At the r²SCAN level, AlGa₃N₄ [Pmn2₁] shows a cell volume of 178.1 Å³ and a number of formula units Z of 2.

At the HSE level, CaY2Pt2Au [I4mm] shows a cell volume of 530.6 Å³ and a number of formula units Z of 4.

At the r²SCAN level, CoCu5 [P2/m] shows a cell volume of 69.04 Å³ and a number of atoms in the cell of 6.

At the r²SCAN level, PtK₂F₈ [C2/m] shows a cell volume of 394.2 Å³ and a number of formula units Z of 2.

At the r²SCAN level, OsScP [P6̄2m] shows a cell volume of 134.5 Å³ and a number of formula units Z of 3.

At the GFN1-xTB (tight binding) level, Al₂Ga₂PAs₃ [Fmm2] shows a cell volume (32 atoms) of 719.1 Å³ and a volume per atom of 22.47 Å³.

According to r2SCAN+D3(BJ), Al₃In₂P₃As₂ [Cm] has a cell volume of 461.5 Å³, a number of atoms in the cell of 20 and a volume per atom of 23.08 Å³.

At the MACE-MPA-0 (machine-learned potential) level, CuLaSb [P6₃/mmc] shows a cell volume of 149.4 Å³ and a number of formula units Z of 2.

According to r²SCAN, Ga₅CoYLi [P4/nmm] has a cell volume of 256.0 Å³ and a number of atoms in the cell of 16.

According to LDA, Ta2WMoSi8 [Cmm2] has a cell volume of 326.9 Å³ and a number of formula units Z of 2.

According to optPBE-vdW, La₃Te₄ [R3̄m] has a cell volume (hexagonal axes, 21 atoms) of 817.4 Å³ and a volume per atom of 38.92 Å³.

At the r2SCAN+rVV10 level, NbAg₃F₈ [C222] shows a cell volume (Z = 2) of 446.4 Å³.

According to GGA-PBEsol, Ta3Nb4C2N5 [R3m] has a cell volume (hexagonal axes) of 448.8 Å³ and a number of atoms in the cell of 42.

According to PET-OMAD-S (machine-learned potential), Pt₂TiY [P4/mmm] has a cell volume of 71.93 Å³ and a number of atoms in the cell of 4.

According to PET-OMat-S (machine-learned potential), Cu₃TlS₂ [C2/m] has a cell volume (Z = 4) of 439.4 Å³.

At the GGA-PBEsol level, VAu5Ag2 [I4/mmm] shows a cell volume of 265.2 Å³ and a number of atoms in the cell of 16.